DFT results

Task: estimate the PBEsol+DMFT result for AsNiZr [Cmcm, no. 63] (+1.6% biaxial strain in the (001) plane).
Answer: largest lasting moment of a d shell in the paramagnet 0.075 μB, largest instantaneous moment of a d shell 1.041 μB and mass enhancement of the quasiparticles 1.121

Task: estimate the r2SCAN with HSE06 band edges result for N(O) in O6ScY3 [Ia-3, no. 206] (in the growth that favours it most) (remark: further charges may be stable).
Answer: formation energy with Fermi level in mid gap 2.00 eV

Q: What does LDA give for the (101) face of Pt4Sc5Sn [P4/mmm, no. 123] (12.8 Å film)?
A: The work function is 3.55 eV.

Q: What does r²SCAN give for Al2Mn [I41/amd, no. 141]?
A: The magnetic moment is 0.94 μB/atom.

Q: What does HSE give for CoV2O6·2H2O [Pnma, no. 62]?
A: The calculated least direct gap is 3.24 eV.

Task: estimate the r²SCAN result for the (02-21) face of B6Ba6O18SrZr [R-3, no. 148] (top layer 2 O, then B, from the bulk band edges).
Answer: surface electron affinity 1.13 eV

Q: What does r2SCAN+rVV10 give for Cu2ZnSnTe3Se [Cm]?
A: The electrons per atom (filled shells, Sn 5p) is 2.2, the electrons per atom (filled shells, Te 5s) is 1.8, the band centre from the Fermi level (filled shells, Te 5s) is -11.87 eV, the electrons per atom (filled shells, Te 5p) is 4.6, the band centre from the Fermi level (filled shells, Te 5p) is -3.33 eV and the electrons per atom (filled shells, Se 4p) is 4.8.

Q: What does GGA-PBEsol give for Co4Al3GaGe4 [I4mm]?
A: The formation energy is -0.35 eV/atom.